{"compound": "Ti₂HfB₆", "space_group": "No. 166", "method": "DFT (PBEsol)", "transverse elastic wave velocity in the polycrystal [km s⁻¹]": 6.079, "Debye characteristic temperature from elastic data [K]": 957.7}